When AuInSc (P-62c, #190) is calculated with r2SCAN meta-GGA, the energy above hull is 0.0 meV/atom, the cohesive energy is 4.03 eV/atom, the states at Fermi level is 0.28 per eV per atom, the unenhanced Sommerfeld coefficient is 2.01 mJ/(mol K²), the density is 9.69 g/cm³ and the formation energy with spin-orbit coupling is -0.777 eV/atom.